Simulation summary

Rb₂LiNiF₆ in C2/m
functional: r2SCAN+U
unit-cell volume (Z = 4): 550.4 Å³